Calculated properties

r²SCAN gives ZnSc4As4S (R3m) a lowest Γ-point phonon frequency excluding acoustic modes (imaginary reported as negative) of 21.02 cm^-1.

r²SCAN predicts that orthorhombic Ca2Ge (elements: metals) (remark: another defect is cheaper) has a lowest E_f (antisite pair) of 5.07 eV.

r²SCAN+U predicts that Ba3Mo2O9Y (Cm) has a hole eff. mass (b direction) of 0.70 mₑ and a m*_h,∥c of 7.3 mₑ.

r²SCAN gives CaCu4P2 (P42/mnm) an elastic shear modulus of 61.6 GPa, a tensile modulus of 157 GPa, a transverse contraction ratio of 0.27, a theoretical density of 5.96 g/cm3, a bulk modulus B of 115 GPa and a universal anisotropic index of 0.04.

r²SCAN+SOC gives electrons in 1T-ZrSe2 (P-3m1) (remark: The undoped crystal's own electrons and holes change the coefficient by 10 μV/K or more up to 10¹⁹ per cm³ at 600 K and up to 10¹⁹ at 900 K, and the second set's often at heavier doping and lower temperature too. Those values hang on the gap, and on giving electrons and holes the same relaxation time. r2SCAN usually makes a gap too narrow. HSE06 gives these bands a gap of 0.80 eV) a highest power factor normalised by the relaxation time at room temperature with a Seebeck coefficient of magnitude no less than 100 microvolts per K of 19 ×10¹⁰ W/(m K² s).

r²SCAN gives Ba5In4Sr4 (Cm) a magnetization M of 0.00 μ_B/atom.

r²SCAN gives Cu2ZnMnS4 (I-42m) a wavelength of the dip in reflectivity of 670 nm and a R_min at the reflectivity dip of 2 %.

PBEsol gives H2LuO2S2Y (Pm) (under biaxial strain of -1.2% in the (001) plane) an average volume per atom of 14.4 A^3/atom.

HSE06 predicts that Al7O48Si16Y (P1) has a calculated energy gap including spin-orbit interaction of 5.44 eV.

HSE06+SOC gives mobile electrons in As2O6S (P21212) a maximum power factor per unit relaxation time (PF/τ) at room temperature of 13 ×10¹⁰ W/(m K² s), a maximum power factor per unit relaxation time (PF/τ) at 600 K of 26 ×10¹⁰ W/(m K² s) and a maximum power factor per unit relaxation time (PF/τ) at 900 K of 32 ×10¹⁰ W/(m K² s).

SevenNet-l3i5 (machine-learned potential) predicts that Al3Ir2PdTi3 (P-62m) has a lowest Γ-point phonon frequency excluding acoustic modes (imaginary reported as negative) of 67.76 cm^-1.

r²SCAN gives beta-BaMo2O9Te (for T = 300 K) a κ_lat of 1.0 W m-1 K-1, a lattice thermal conductivity κ_l in the absence of isotopic disorder of 1.0 W m-1 K-1, a κ_lat (grain size 100 nm) of 0.93 W m-1 K-1, a phonon thermal diffusivity of 0.46 mm²/s, a C_V of 2.20 MJ/(m³ K) and a heat-capacity-weighted anharmonic phonon linewidth as a percentage of frequency of 3.8.

r²SCAN predicts that Sc4PS2 (Cmcm) has an average volume per atom of 18.7 A^3/atom.

r²SCAN+SOC gives holes in HgCd4Se5 (R3m) (remark: The undoped crystal's own electrons and holes change the coefficient by 10 μV/K or more up to 10¹⁸ per cm³ at 600 K and up to 10¹⁹ at 900 K, and the second set's often at heavier doping and lower temperature too. Those values, of which some even have their sign reversed, hang on the gap, and on giving electrons and holes the same relaxation time. r2SCAN usually makes a gap too narrow. HSE06 gives these bands a gap of 0.86 eV) a maximum power factor per unit relaxation time (PF/τ) at room temperature of 3.2 ×10¹⁰ W/(m K² s).

r²SCAN gives Nb2SiZr (Cmcm) an unscreened free-carrier plasma energy ħω_p of 3.23 eV, a lowest principal unscreened plasma frequency of 2.74 eV, a lowest-energy plasmon of 18.44 eV, a solar absorptance of an opaque sample of 43 %, a visible light transmission (VLT) through a 10 nm film of 21 % and a hyperbolic window width of 0.00 eV.

r²SCAN predicts that Pd4Sb4TiZr2 (I-42m) has a Bader volume averaged over Zr sites of 14.9 Å^3, a Bader volume averaged over Ti sites of 11.5 Å^3, a Bader volume averaged over Pd sites of 22.5 Å^3 and a Bader volume averaged over Sb sites of 28.5 Å^3.

r²SCAN predicts that RuSn2Y (Cmcm) has a main component V_zz of the EFG tensor at Y of -7.32 ×10²¹ V/m², an Y quadrupolar asymmetry parameter η_Q of 0.82, a main component V_zz of the EFG tensor at Ru of 5.88 ×10²¹ V/m², a Ru quadrupolar asymmetry parameter η_Q of 0.22, a modulus of the ruthenium nuclear quadrupole coupling e²Qq/h of 65.4 MHz and a position of the highest-frequency peak in the ruthenium NQR spectrum of 19.4 MHz.

r²SCAN gives AgMg8Sn2 (C2/m) an Im ε_inter at ħω = 0.5 eV of 63, an Im ε_inter at ħω = 0.75 eV of 47, an Im ε_inter at ħω = 1 eV of 48, an Im ε_inter at ħω = 1.25 eV of 47, an Im ε_inter at ħω = 1.5 eV of 41 and an Im ε_inter at ħω = 2 eV of 32.

r²SCAN predicts that GeMo2N4 (Pca21) (spin polarization neglected) has a ΔH_f of -0.33 eV atom⁻¹.

r²SCAN gives Am4Cu3Ni (Pm) a magnetization M of 3.60 μ_B/atom.

rSCAN predicts that O9PbTa7 (P4/mmm) (remark: doubtful: it includes the strain energy of another functional's geometry) has a ΔH_f of -2.25 eV atom⁻¹.

r²SCAN gives V4ZnAlC2 (P-6m2) an elastic shear modulus of 119 GPa, a tensile modulus of 291 GPa, a transverse contraction ratio of 0.23, a theoretical density of 5.61 g/cm3, a bulk modulus B of 177 GPa and a universal anisotropic index of 0.06.

PBEsol gives a neutral Mg vacancy (V(Mg)) in Hf2Mg2Zr (I4/mmm) (25 atoms per supercell, pure elements as reference) an energy of formation of 1.46 eV.

r²SCAN predicts that SnGe (Imm2) has a lattice parameter along the a axis of 4.334 Å, a b lattice parameter of 12.95 Å, a cell parameter along the c axis of 6.145 Å, a theoretical density of 5.530 g/cm3 and a ⟨d_NN⟩ of 2.562 Å.

r²SCAN predicts that Nb10Ta (C2/m) (at a pressure of 15 GPa) has a lattice parameter along the a axis of 16.44 Å, a b lattice parameter of 3.218 Å, a cell parameter along the c axis of 7.188 Å, a theoretical density of 10.04 g/cm3, a ⟨d_NN⟩ of 2.780 Å and a shortest Nb–neighbor distance in the first coordination shell of 2.772 Å.

r²SCAN gives KH2PO4 (P21/c) a hole eff. mass (12° from a) of 10 mₑ and a hole eff. mass (b direction) of 34 mₑ.

r²SCAN+rVV10 gives amorphous Sb34Ge5Se56S5 (remark: a learned potential made the glass; this method failed its lab check; its conductivities tend to be low) a 100 K thermal conductivity by the Allen-Feldman (AF) method of 0.149 W m-1 K-1, a 150 K thermal conductivity by the Allen-Feldman (AF) method of 0.159 W m-1 K-1, a 200 K thermal conductivity by the Allen-Feldman (AF) method of 0.163 W m-1 K-1, a 250 K thermal conductivity by the Allen-Feldman (AF) method of 0.165 W m-1 K-1, a 400 K thermal conductivity by the Allen-Feldman (AF) method of 0.168 W m-1 K-1 and a 500 K thermal conductivity by the Allen-Feldman (AF) method of 0.168 W m-1 K-1.

r²SCAN predicts that BiFeO6SrTi (R3) has an elastic shear modulus of 59 GPa and a tensile modulus of 151 GPa.

r²SCAN+D3(BJ)-ATM gives the (100) surface plane of CsSe2V (C2/c) (10.5 Å thick) a work function of 3.31 eV.

r²SCAN+rVV10 predicts that C8H6AgF6N4P (Fdd2) has a hole effective mass along [100] of 3.7 mₑ, a m*_h,∥c of 7.2 mₑ and a hole eff. mass (b direction) of 21 mₑ.

r²SCAN predicts that NiCu2 (Pnma) has an Im ε_inter at ħω = 0.5 eV of 101, an Im ε_inter at ħω = 0.75 eV of 70, an Im ε_inter at ħω = 1 eV of 41, an Im ε_inter at ħω = 1.25 eV of 32, an Im ε_inter at ħω = 1.5 eV of 25 and an Im ε_inter at ħω = 2 eV of 18.

HSE06+SOC gives valence-band holes in H8Li3N4Na (I-4) a maximum power factor per unit relaxation time (PF/τ) at room temperature of 27 ×10¹⁰ W/(m K² s), a maximum power factor per unit relaxation time (PF/τ) at 600 K of 39 ×10¹⁰ W/(m K² s) and a maximum power factor per unit relaxation time (PF/τ) at 900 K of 40 ×10¹⁰ W/(m K² s).